crystal  symmetry  case  functional  result
Dy2O2S  P-3m1  at 600 K  r2SCAN meta-GGA  lattice thermal conductivity within one 100 nm grain (a) 5.9 W/(m K); lattice thermal conductivity within one 100 nm grain (b) 5.9 W/(m K); lattice thermal conductivity within one 100 nm grain (c) 3.1 W/(m K)
Nb2Cu5Al  Pmmm, no. 47  -  PET-OMat-S (machine-learned potential)  shear modulus (Hill average) 31.25 GPa; Young's modulus (Hill average) 87.33 GPa; Poisson's ratio (Hill average) 0.397; longitudinal speed of sound in a polycrystal 4.865 km/s; transverse speed of sound in a polycrystal 2.008 km/s; elastic Debye temperature 279.3 K
WPt9Al2  P4/mmm, no. 123  neutral tungsten-site vacancy, W-rich  r2SCAN meta-GGA  unrelaxed formation energy 0.01 eV; change of net moment 0.0 μB
In3Al4P4As3  R3m, no. 160  in the unit cell of In3Al4P4Sb3  PET-OMat-S (machine-learned potential)  lowest optical phonon at the zone centre (negative if imaginary) 31.19 cm⁻¹
TiP2Se6  R3, no. 146  -  r2SCAN and r2SCAN+rVV10  highest polar longitudinal frequency 514 cm-1
Hg7Sn  Fm-3m  -  DFT (PBEsol)  volume 23.6 Å³/atom
α-MgCl2  R-3m  sheet, 1 layer  PBEsol+D3  electron effective mass 0.40 m_e
Mg2Ir3Zn3  Amm2, no. 38  -  r2SCAN meta-GGA  states at the Fermi level 0.44 per eV per atom